Calculated properties

r²SCAN predicts that ZnTe [P3m1] has a unit cell volume of 457.2 Å³ and a number of atoms in the cell of 16. PET-OMAD-S (machine-learned potential) predicts that GaInPSb [Pmm2] has a unit cell volume of 107.1 Å³ and a number of atoms in the cell of 4. r2SCAN+rVV10 gives Ag2MgGeTe4 [I-4] a unit cell volume of 503.2 Å³ and a number of atoms in the cell of 16. r²SCAN gives ScZnGa5 [P4/mmm] a unit cell volume (7 atoms) of 123.1 Å³. SevenNet-0 (machine-learned potential) gives RbIrSbO6 [P312] a unit cell volume (9 atoms) of 154.2 Å³. PBEsol predicts that Sb4Al4NAs7 [R3m] has a unit cell volume (hexagonal axes, Z = 3) of 1199 Å³. PBE predicts that cubic AlP has a unit cell volume of 167.4 Å³, a number of formula units Z of 4 and a volume per atom of 20.93 Å³. r²SCAN predicts that In2BP2As [Cm] has a unit cell volume (Z = 2) of 252.0 Å³ and a volume per atom of 21.00 Å³. LDA gives Ta2W5 [R-3m] a unit cell volume (hexagonal axes, 21 atoms) of 333.2 Å³. r2SCAN+rVV10 gives Dy2(CN2)3 [C2/m] a unit cell volume of 275.4 Å³ and a number of atoms in the cell of 22. vdW-DF-cx gives AuSi2P3 [Imm2] a unit cell volume (Z = 2) of 233.7 Å³. r²SCAN predicts that Sn2SbTeSe3 [C2] has a unit cell volume of 840.8 Å³ and a number of formula units Z of 4.